Calculated properties

kravtsovite (PdAg2S)
functional: HSE06 + spin-orbit coupling
Seebeck coefficient S_c of the undoped material at 300 K: 4 uV/K
Seebeck coefficient S_c of the undoped material at 600 K: 5 uV/K
Seebeck coefficient S_c of the undoped material at 900 K: 5 uV/K

ordered GaSb0.25As0.75 (P-43m)
functional: HSE06 + spin-orbit coupling
intrinsic Seebeck coefficient at 600 K: -362 uV/K
intrinsic Seebeck coefficient at 900 K: -230 uV/K

BaScSe2F (P4/mmm)
functional: r2SCAN + spin-orbit coupling
intrinsic a-axis thermopower at 600 K: -157 uV/K
intrinsic a-axis thermopower at 900 K: -133 uV/K
Seebeck coefficient S_c of the undoped material at 600 K: 236 uV/K
Seebeck coefficient S_c of the undoped material at 900 K: 225 uV/K

Rb3Au7 (Cmmm)
functional: r2SCAN + spin-orbit coupling
remark: The undoped crystal's own electrons and holes change the coefficient by 10 μV/K or more up to 10²¹ per cm³ at 300 K, up to 10²¹ at 600 K and up to 10²¹ at 900 K, and the second set's often at heavier doping and lower temperature too. Those values, of which some even have their sign reversed, hang on the overlap, and on giving electrons and holes the same relaxation time. r2SCAN can close a real gap. HSE06 gives these bands no gap
intrinsic a-axis thermopower at 300 K: -9 uV/K
intrinsic a-axis thermopower at 600 K: -17 uV/K
intrinsic a-axis thermopower at 900 K: -22 uV/K
intrinsic Seebeck coefficient along the b axis at 300 K: 9 uV/K
intrinsic Seebeck coefficient along the b axis at 600 K: 19 uV/K
intrinsic Seebeck coefficient along the b axis at 900 K: 27 uV/K